Crystal & Symmetry & Case & Method & Result \\
\hline
Al1 F6 Fe1 & R3̄, no. 148 & (101̄4) surface plane, top layer F, then F and FeAlF₂ & r2SCAN+U & outward relaxation of surface F atoms relative to the slab center 0.33 Å \\
Sr5W3O14 & Cc & (001) surface, ending in Sr over Sr and O & DFT (r2SCAN) & outward relaxation of surface Sr atoms relative to the slab center -0.58 Å \\
C₁₂H₁₀Cl₃N₂Sb & P1̄, no. 2 & (0 0 1) surface plane, top layer Cl, then H₂Cl & r2SCAN+rVV10 & outward relaxation of surface Cl atoms relative to the slab center 0.08 Å \\
zinc blende InSb & - & (1 1 0) surface plane, top layer InSb, then InSb & r2SCAN+rVV10 & outward relaxation of surface In atoms relative to the slab center -0.56 Å; outward relaxation of surface Sb atoms relative to the slab center 0.30 Å \\
B4 Ni1 O7 & Cmcm, no. 63 & (1 1 0) surface plane, top layer BO, then 3 O & r2SCAN+U & outward relaxation of surface B atoms relative to the slab center -0.32 Å; outward relaxation of surface O atoms relative to the slab center -0.05 Å \\
As2 Cu4 K1 & R3̄m, no. 166 & (101̄1) surface plane, top layer half a plane of K, then Cu & DFT (r2SCAN) & outward relaxation of surface K atoms relative to the slab center 0.17 Å \\
As4 Mg1 Mn3 Ru3 & P6̄m2, no. 187 & (112̄0) surface plane, top layer As, then MnRu & DFT (r2SCAN) & outward relaxation of surface As atoms relative to the slab center 0.08 Å \\
La2 Mg1 Ni2 & P4/mbm, no. 127 & (1 1 0) surface plane, top layer half a plane of Mg, then La & DFT (r2SCAN) & outward relaxation of surface Mg atoms relative to the slab center -0.19 Å \\
B2 PdIn & - & (1 0 0) surface plane, top layer half a plane of In, then Pd & DFT (r2SCAN) & outward relaxation of surface In atoms relative to the slab center -0.18 Å \\
Co1 O5 Sn2 & Cmcm, no. 63 & (1 0 0) surface plane, top layer half a plane of Co1 O5 Sn2, then Co1 O5 Sn2 & r2SCAN+U & outward relaxation of surface Co atoms relative to the slab center -0.09 Å; outward relaxation of surface Sn atoms relative to the slab center -0.05 Å \\
Bi1 S3 Sc1 & P2₁/m, no. 11 & (1 0 1̄) surface plane, top layer S, then ScS & r2SCAN+rVV10 & outward relaxation of surface S atoms relative to the slab center 0.05 Å \\
Ca6 Cu2 Sn7 & C2/m, no. 12 & (0 1 0) surface plane, top layer Ca6 Cu2 Sn7, then Ca6 Cu2 Sn7 & DFT (r2SCAN) & outward relaxation of surface Ca atoms relative to the slab center -0.08 Å; outward relaxation of surface Cu atoms relative to the slab center -0.25 Å \\